Simulation summary

| Compound | Symmetry | Functional | Result |
|---|---|---|---|
| HfTi2Pd4As4 | Pm, No. 6 | DFT (r2SCAN) | electrons per atom (filled shells, As 4s) 1.6; band centre from the Fermi level (filled shells, As 4s) -12.04 eV; electrons per atom (filled shells, As 4p) 3.7; band centre from the Fermi level (filled shells, As 4p) -4.17 eV |
| LaNiPtSn2 | P21/m, No. 11 | DFT (r2SCAN) | electrons per atom (filled shells, La 5d) 2.1; band centre from the Fermi level (filled shells, La 5d) -2.50 eV; electrons per atom (filled shells, La 4f) 0.2; band centre from the Fermi level (filled shells, La 4f) -1.73 eV; electrons per atom (filled shells, Ni 3d) 8.9; band centre from the Fermi level (filled shells, Ni 3d) -1.73 eV |
| Rb2CdFeCl6 | C2/m | r2SCAN+U+rVV10 | electrons per atom (filled shells, Rb 4p) 6.0; band centre from the valence band top (filled shells, Rb 4p) -9.52 eV; electrons per atom (filled shells, Cd 4d) 10; band centre from the valence band top (filled shells, Cd 4d) -7.55 eV; electrons per atom (filled shells, Fe 3d) 6.2; band centre from the valence band top (filled shells, Fe 3d) -3.46 eV |
| NbRu6In5 | Cmmm, No. 65 | DFT (r2SCAN) | electrons per atom (filled shells, Nb 4d) 3.8; band centre from the Fermi level (filled shells, Nb 4d) -2.82 eV; electrons per atom (filled shells, Ru 4d) 7.5; band centre from the Fermi level (filled shells, Ru 4d) -1.78 eV; electrons per atom (filled shells, In 5s) 0.9; band centre from the Fermi level (filled shells, In 5s) -6.46 eV |
| Ba2Au3Ga4Bi | P-4m2, No. 115 | DFT (r2SCAN) | electrons per atom (filled shells, Ga 4p) 2.4; band centre from the Fermi level (filled shells, Ga 4p) -2.89 eV; electrons per atom (filled shells, Bi 6s) 1.7; band centre from the Fermi level (filled shells, Bi 6s) -11.14 eV; electrons per atom (filled shells, Bi 6p) 3.4; band centre from the Fermi level (filled shells, Bi 6p) -3.56 eV |
| winstanleyite (titanium tellurite) | - | DFT (r2SCAN) | electrons per atom (filled shells, Ti 3d) 1.9; band centre from the valence band top (filled shells, Ti 3d) -3.27 eV; electrons per atom (filled shells, Te 5s) 1.4; band centre from the valence band top (filled shells, Te 5s) -7.84 eV; electrons per atom (filled shells, Te 5p) 1.8; band centre from the valence band top (filled shells, Te 5p) -4.05 eV |
| BaAu2In2 | C2/m, No. 12 | DFT (r2SCAN) | electrons per atom (filled shells, Ba 5p) 6.0; band centre from the Fermi level (filled shells, Ba 5p) -13.99 eV; electrons per atom (filled shells, Au 5d) 9.7; band centre from the Fermi level (filled shells, Au 5d) -4.69 eV; electrons per atom (filled shells, In 5s) 1.4; band centre from the Fermi level (filled shells, In 5s) -5.50 eV |
| TaNiSi | Pnma, No. 62 | DFT (r2SCAN) | electrons per atom (filled shells, Ta 5d) 4.2; band centre from the Fermi level (filled shells, Ta 5d) -2.94 eV; electrons per atom (filled shells, Ni 3d) 8.8; band centre from the Fermi level (filled shells, Ni 3d) -2.68 eV; electrons per atom (filled shells, Si 3p) 3.1; band centre from the Fermi level (filled shells, Si 3p) -4.34 eV |
| Ca3P2 (calcium phosphide) | Ia-3, No. 206 | r2SCAN+rVV10 | electrons per atom (filled shells, P 3p) 5.0; band centre from the valence band top (filled shells, P 3p) -0.54 eV |
| BaSrZn2Ge2 | P-3m1, No. 164 | DFT (r2SCAN) | electrons per atom (filled shells, Ge 4p) 4.2; band centre from the Fermi level (filled shells, Ge 4p) -1.92 eV |
| NaPbInCl4 | P21/m, No. 11 | r2SCAN+rVV10 | electrons per atom (filled shells, Cl 3p) 5.5; band centre from the valence band top (filled shells, Cl 3p) -2.24 eV |
| K3NpF6 | P21/c, No. 14 | r2SCAN+U | electrons per atom (filled shells, F 2p) 5.6; band centre from the valence band top (filled shells, F 2p) -5.65 eV |
| WRh3Ga2 | P4/mmm, No. 123 | DFT (r2SCAN) | electrons per atom (filled shells, Ga 4p) 2.1; band centre from the Fermi level (filled shells, Ga 4p) -4.82 eV |
| La2YTaO7 | Cmcm, No. 63 | DFT (r2SCAN) | electrons per atom (filled shells, La 5d) 1.1; band centre from the valence band top (filled shells, La 5d) -2.53 eV; electrons per atom (filled shells, La 4f) 0.2; band centre from the valence band top (filled shells, La 4f) -1.36 eV; electrons per atom (filled shells, Y 4d) 1.1; band centre from the valence band top (filled shells, Y 4d) -2.18 eV |
| Ba9Pb3N2 | P-3m1 | DFT (r2SCAN) | electrons per atom (filled shells, N 2p) 4.7; band centre from the Fermi level (filled shells, N 2p) -2.29 eV |
| HoCrO4 | I4122 | r2SCAN+U | electrons per atom (filled shells, Ho 5d) 1.1; band centre from the valence band top (filled shells, Ho 5d) -4.69 eV; electrons per atom (filled shells, Cr 3d) 3.9; band centre from the valence band top (filled shells, Cr 3d) -4.98 eV; electrons per atom (filled shells, O 2p) 4.8; band centre from the valence band top (filled shells, O 2p) -4.09 eV |
| Sr2LaFe3O9 | P-3m1, No. 164 | r2SCAN+U | electrons per atom (filled shells, La 5d) 1.1; band centre from the valence band top (filled shells, La 5d) -2.92 eV; electrons per atom (filled shells, La 4f) 0.2; band centre from the valence band top (filled shells, La 4f) -1.98 eV; electrons per atom (filled shells, Fe 3d) 5.6; band centre from the valence band top (filled shells, Fe 3d) -5.66 eV |
| Au2SbTe2 | P-3m1, No. 164 | r2SCAN+rVV10 | electrons per atom (filled shells, Au 5d) 9.6; band centre from the Fermi level (filled shells, Au 5d) -4.85 eV; electrons per atom (filled shells, Sb 5s) 1.9; band centre from the Fermi level (filled shells, Sb 5s) -9.20 eV; electrons per atom (filled shells, Sb 5p) 3.3; band centre from the Fermi level (filled shells, Sb 5p) -3.44 eV |
| CrPaO5 | C2, No. 5 | DFT (r2SCAN) | electrons per atom (filled shells, O 2p) 4.6; band centre from the valence band top (filled shells, O 2p) -2.85 eV |
| CeUZn2Sb2O2 | P4mm, No. 99 | DFT (r2SCAN) | electrons per atom (filled shells, Ce 5d) 1.4; band centre from the Fermi level (filled shells, Ce 5d) -5.18 eV; electrons per atom (filled shells, Ce 4f) 1.3; band centre from the Fermi level (filled shells, Ce 4f) -0.72 eV; electrons per atom (filled shells, U 6d) 1.6; band centre from the Fermi level (filled shells, U 6d) -5.24 eV |
| PdSe (palladium(II) selenide) | P42/mbc, No. 135 | DFT (r2SCAN) | electrons per atom (filled shells, Pd 4d) 9.0; band centre from the valence band top (filled shells, Pd 4d) -2.35 eV; electrons per atom (filled shells, Se 4p) 4.3; band centre from the valence band top (filled shells, Se 4p) -3.36 eV |
| Sr3Au4 | R-3 | DFT (r2SCAN) | electrons per atom (filled shells, Au 5d) 9.9; band centre from the Fermi level (filled shells, Au 5d) -4.61 eV |
| BaSrMgSbAs | Cmc21, No. 36 | r2SCAN+rVV10 | electrons per atom (filled shells, As 4s) 1.8; band centre from the valence band top (filled shells, As 4s) -9.26 eV; electrons per atom (filled shells, As 4p) 5.0; band centre from the valence band top (filled shells, As 4p) -1.22 eV |
| CaAg2 | Fd-3m | DFT (r2SCAN) | electrons per atom (filled shells, Ag 4d) 9.9; band centre from the Fermi level (filled shells, Ag 4d) -4.94 eV |
| YTaC2 | Pnma | DFT (r2SCAN) | electrons per atom (filled shells, Y 4d) 1.9; electrons per atom (filled shells, Ta 5d) 3.6; electrons per atom (filled shells, C 2p) 3.3; band centre from the Fermi level (filled shells, C 2p) -3.01 eV |
| Pr2HfS5 | Pnma, No. 62 | DFT (r2SCAN) | electrons per atom (filled shells, Pr 5d) 1.8; electrons per atom (filled shells, Hf 5d) 2.5; electrons per atom (filled shells, S 3p) 4.7; band centre from the valence band top (filled shells, S 3p) -2.50 eV |
| K3Ac2ScS6 | C2/m, No. 12 | r2SCAN+rVV10 | electrons per atom (filled shells, S 3p) 4.9; band centre from the valence band top (filled shells, S 3p) -1.09 eV |
| Ca8P5Br | I-4, No. 82 | DFT (r2SCAN) | electrons per atom (filled shells, P 3p) 5.0; band centre from the valence band top (filled shells, P 3p) -1.33 eV; electrons per atom (filled shells, Br 4p) 5.7; band centre from the valence band top (filled shells, Br 4p) -5.33 eV |
| ZrPdCu2 | Pmmn, No. 59 | DFT (r2SCAN) | electrons per atom (filled shells, Zr 4d) 3.2; band centre from the Fermi level (filled shells, Zr 4d) -2.81 eV; electrons per atom (filled shells, Pd 4d) 9.2; band centre from the Fermi level (filled shells, Pd 4d) -3.82 eV; electrons per atom (filled shells, Cu 3d) 9.7; band centre from the Fermi level (filled shells, Cu 3d) -3.19 eV |
| Zr2Ti4Ga3C3 | C2/c, No. 15 | DFT (r2SCAN) | electrons per atom (filled shells, Ga 4p) 2.4; band centre from the Fermi level (filled shells, Ga 4p) -2.87 eV; electrons per atom (filled shells, C 2p) 3.3; band centre from the Fermi level (filled shells, C 2p) -3.46 eV |
| Ba2AuGa3Sn4 | P-4m2, No. 115 | DFT (r2SCAN) | electrons per atom (filled shells, Ba 5p) 6.0; band centre from the Fermi level (filled shells, Ba 5p) -14.17 eV; electrons per atom (filled shells, Au 5d) 9.7; band centre from the Fermi level (filled shells, Au 5d) -4.70 eV; electrons per atom (filled shells, Ga 4s) 1.3; band centre from the Fermi level (filled shells, Ga 4s) -6.51 eV |
| BaSnS3 | Pnma, No. 62 | r2SCAN+rVV10 | electrons per atom (filled shells, Ba 5p) 6.0; band centre from the valence band top (filled shells, Ba 5p) -11.92 eV; electrons per atom (filled shells, Sn 5s) 1.2; band centre from the valence band top (filled shells, Sn 5s) -7.83 eV; electrons per atom (filled shells, Sn 5p) 2.0; electrons per atom (filled shells, S 3p) 4.9 |